Formula  Space group  System  Method  Result
CsV(SO4)2  P-3  (0001) surface, ending in half a plane of Cs over O  r2SCAN+U  isotropic surface stress f (tensile positive) 0.0 N/m
Sr₂LaInTe₄  P2/m, No. 10  Se replacing Te (next to 2 In, 1 La and 3 Sr), sublattice concentration 1/16  DFT-PBEsol  substitution energy E_sub -0.5 eV